* C12H12Ho2N2O16 (space group P-1): r2SCAN+rVV10 nitrogen 2p occupation number per atom 3.1, VBM-referenced center of mass of the occupied N 2p partial DOS -4.55 eV, hydrogen 1s occupation number per atom 0.5, VBM-referenced center of mass of the occupied H 1s partial DOS -5.37 eV, holmium 5d occupation number per atom 1.2, VBM-referenced center of mass of the occupied Ho 5d partial DOS -4.29 eV
* CsO12Se2V3 (space group P63): DFT (r2SCAN) oxygen 2p occupation number per atom 4.8, VBM-referenced center of mass of the occupied O 2p partial DOS -2.55 eV
* intermetallic ErPdTl (space group P-62m): DFT (r2SCAN) erbium 5d occupation number per atom 2.0, occupied Er 5d band centre relative to EF -2.48 eV, palladium 4d occupation number per atom 9.3, occupied Pd 4d band centre relative to EF -3.26 eV, thallium 6s occupation number per atom 1.3, occupied Tl 6s band centre relative to EF -7.09 eV
* intermetallic La6NiSn2 (space group Fm-3m): DFT (r2SCAN) tin 5s occupation number per atom 1.4, occupied Sn 5s band centre relative to EF -7.03 eV, tin 5p occupation number per atom 3.0, occupied Sn 5p band centre relative to EF -1.77 eV
* H2Mn3O16P4Sr2 (space group P21/c): r2SCAN+U manganese 3d occupation number per atom 5.2, VBM-referenced center of mass of the occupied Mn 3d partial DOS -2.16 eV, hydrogen 1s occupation number per atom 0.4, VBM-referenced center of mass of the occupied H 1s partial DOS -9.12 eV, phosphorus 3p occupation number per atom 1.1, VBM-referenced center of mass of the occupied P 3p partial DOS -6.26 eV
* BaCaCo2Fe2O7 (space group P1): r2SCAN+U oxygen 2p occupation number per atom 5.2, VBM-referenced center of mass of the occupied O 2p partial DOS -3.45 eV
* Co6Ge2P (space group P-62m): DFT (r2SCAN) cobalt 3d occupation number per atom 7.9, occupied Co 3d band centre relative to EF -2.30 eV, germanium 4s occupation number per atom 1.4, occupied Ge 4s band centre relative to EF -10.04 eV, germanium 4p occupation number per atom 3.2, occupied Ge 4p band centre relative to EF -4.50 eV
* Pd5TlAs (palladium thallium arsenide) (space group P4/mmm): DFT (r2SCAN) arsenic 4s occupation number per atom 1.5, occupied As 4s band centre relative to EF -12.51 eV, arsenic 4p occupation number per atom 3.4, occupied As 4p band centre relative to EF -4.96 eV
* CoNi2B (cobalt nickel boride) (space group Cmcm): DFT (r2SCAN) cobalt 3d occupation number per atom 7.7, occupied Co 3d band centre relative to EF -2.76 eV, nickel 3d occupation number per atom 8.8, occupied Ni 3d band centre relative to EF -2.40 eV, boron 2p occupation number per atom 2.8, occupied B 2p band centre relative to EF -5.00 eV
* Y6BiAs2S3 (space group C2/m): DFT (r2SCAN) yttrium 4d occupation number per atom 2.1, bismuth 6s occupation number per atom 1.5, occupied Bi 6s band centre relative to EF -11.45 eV, bismuth 6p occupation number per atom 3.8, occupied Bi 6p band centre relative to EF -2.74 eV, arsenic 4s occupation number per atom 1.5
* KCaBiF6 (space group P-6): DFT (r2SCAN) potassium 3p occupation number per atom 6.0, VBM-referenced center of mass of the occupied K 3p partial DOS -10.15 eV, bismuth 6s occupation number per atom 1.9, VBM-referenced center of mass of the occupied Bi 6s partial DOS -6.89 eV, bismuth 6p occupation number per atom 1.0, VBM-referenced center of mass of the occupied Bi 6p partial DOS -3.66 eV
* intermetallic YMg4Pd (space group Pmma): DFT (r2SCAN) yttrium 4d occupation number per atom 2.5, occupied Y 4d band centre relative to EF -1.30 eV, palladium 4d occupation number per atom 9.6, occupied Pd 4d band centre relative to EF -3.46 eV
* C10H22Cl4Se2Sn (space group C2/c): r2SCAN+rVV10 selenium 4p occupation number per atom 3.9, chlorine 3p occupation number per atom 5.5, VBM-referenced center of mass of the occupied Cl 3p partial DOS -1.35 eV
* Y3Pd2Ge4 (space group C2/m): DFT (r2SCAN) germanium 4p occupation number per atom 3.0, occupied Ge 4p band centre relative to EF -2.92 eV
* Ni2MnIrO8 (nickel manganese iridium oxide) (space group Cmmm): r2SCAN+U oxygen 2p occupation number per atom 4.9, occupied O 2p band centre relative to EF -3.70 eV
* RbAgIrF6 (rubidium silver iridium fluoride) (space group C2): DFT (r2SCAN) fluorine 2p occupation number per atom 5.6, VBM-referenced center of mass of the occupied F 2p partial DOS -4.64 eV
* SbScTe (space group I4/mmm): r2SCAN+rVV10 scandium 3d occupation number per atom 1.8, occupied Sc 3d band centre relative to EF -2.20 eV, antimony 5s occupation number per atom 1.7, occupied Sb 5s band centre relative to EF -9.43 eV, antimony 5p occupation number per atom 3.5, tellurium 5s occupation number per atom 1.8
* intermetallic MgZrInGa (space group Pmmm): DFT (r2SCAN) zirconium 4d occupation number per atom 3.5, occupied Zr 4d band centre relative to EF -2.04 eV, indium 5s occupation number per atom 1.2, occupied In 5s band centre relative to EF -6.34 eV, indium 5p occupation number per atom 2.4, occupied In 5p band centre relative to EF -3.33 eV
* C6H14ClEuN10O7 (space group P-1): r2SCAN+rVV10 chlorine 3p occupation number per atom 5.6, VBM-referenced center of mass of the occupied Cl 3p partial DOS -1.32 eV
* CrO6PrTe (space group P-31c): r2SCAN+U tellurium 5p occupation number per atom 1.2, VBM-referenced center of mass of the occupied Te 5p partial DOS -6.05 eV, oxygen 2p occupation number per atom 5.0, VBM-referenced center of mass of the occupied O 2p partial DOS -3.15 eV
* Mg2ZnNiO4 (space group P2/m): r2SCAN+U zinc 3d occupation number per atom 9.9, VBM-referenced center of mass of the occupied Zn 3d partial DOS -4.48 eV, nickel 3d occupation number per atom 8.2, VBM-referenced center of mass of the occupied Ni 3d partial DOS -2.65 eV, oxygen 2p occupation number per atom 5.4, VBM-referenced center of mass of the occupied O 2p partial DOS -2.69 eV
* intermetallic Sc4Pd2ZnGa (space group R-3m): DFT (r2SCAN) gallium 4s occupation number per atom 1.3, occupied Ga 4s band centre relative to EF -6.56 eV, gallium 4p occupation number per atom 2.8, occupied Ga 4p band centre relative to EF -2.32 eV
* ScWB4 (space group Immm): DFT (r2SCAN) scandium 3d occupation number per atom 2.0, occupied Sc 3d band centre relative to EF -4.19 eV, tungsten 5d occupation number per atom 4.8, occupied W 5d band centre relative to EF -4.25 eV, boron 2p occupation number per atom 2.5, occupied B 2p band centre relative to EF -5.82 eV
* SrLa4Al5 (space group P4/mmm): DFT (r2SCAN) lanthanum 5d occupation number per atom 2.3, occupied La 5d band centre relative to EF -1.91 eV, lanthanum 4f occupation number per atom 0.2, occupied La 4f band centre relative to EF -1.00 eV, aluminum 3p occupation number per atom 2.0, occupied Al 3p band centre relative to EF -1.42 eV